Simulation summary

RuPdPt6 (#123) / r2SCAN + SOC / orbital contribution to the Pd magnetic moment with spins oriented along the a axis: 0.014 μ_B / palladium orbital moment m_orb for S ∥ c: 0.006 μ_B
Hf4MnRu3 (P4/mmm) / r2SCAN + SOC / orbital contribution to the Mn magnetic moment with spins oriented along the a axis: 0.007 μ_B
Fe4CoNi (#12) / r2SCAN + SOC / cobalt orbital moment m_orb for S ∥ c: 0.062 μ_B / nickel orbital moment m_orb for S ∥ c: 0.056 μ_B / orbital moment μ_L of Ni with magnetisation parallel to [201]: 0.056 μ_B
Mn2CrF6 (#136) / r2SCAN + SOC / chromium orbital moment m_orb for S ∥ c: -0.026 μ_B
Fr2RbMnO4 (#44) / r2SCAN + SOC / m_orb(Mn) for M ∥ b: -0.021 μ_B
Ti2VFe (P4/mmm) / r2SCAN + SOC / vanadium orbital moment m_orb for S ∥ c: -0.020 μ_B / orbital contribution to the V magnetic moment with spins oriented along the a axis: -0.019 μ_B / orbital contribution to the Fe magnetic moment with spins oriented along the a axis: 0.003 μ_B
Ir2VGa (#139) / r2SCAN + SOC / vanadium orbital moment m_orb for S ∥ c: 0.047 μ_B / orbital contribution to the V magnetic moment with spins oriented along the a axis: 0.010 μ_B
LaFe2GeC (Cmcm) / r2SCAN + SOC / m_orb(Fe) for M ∥ b: 0.058 μ_B
LaCo2Zn (#166) / r2SCAN + SOC / cobalt orbital moment m_orb for S ∥ c: 0.065 μ_B / orbital contribution to the Co magnetic moment with spins oriented along the a axis: 0.079 μ_B
Ta2VTe2Se4 (#156) / r2SCAN + SOC / vanadium orbital moment m_orb for S ∥ c: 0.003 μ_B
Zr2CoRu (#123) / r2SCAN + SOC / cobalt orbital moment m_orb for S ∥ c: 0.049 μ_B / ruthenium orbital moment m_orb for S ∥ c: 0.004 μ_B / orbital contribution to the Co magnetic moment with spins oriented along the a axis: 0.050 μ_B / orbital contribution to the Ru magnetic moment with spins oriented along the a axis: 0.003 μ_B
Mn2CrGe (#216) / r2SCAN + SOC / orbital contribution to the Cr magnetic moment with spins oriented along the a axis: -0.017 μ_B
VFeZn (#156) / r2SCAN + SOC / vanadium orbital moment m_orb for S ∥ c: -0.025 μ_B / orbital contribution to the V magnetic moment with spins oriented along the a axis: -0.019 μ_B
TiV2Co9 (#123) / r2SCAN + SOC / titanium orbital moment m_orb for S ∥ c: -0.010 μ_B / vanadium orbital moment m_orb for S ∥ c: -0.016 μ_B / orbital contribution to the V magnetic moment with spins oriented along the a axis: -0.016 μ_B
CoNiPt (#107) / r2SCAN + SOC / nickel orbital moment m_orb for S ∥ c: 0.058 μ_B
CoAuSb2 (P-3m1) / r2SCAN + SOC / gold orbital moment m_orb for S ∥ c: 0.007 μ_B / orbital contribution to the Au magnetic moment with spins oriented along the a axis: 0.010 μ_B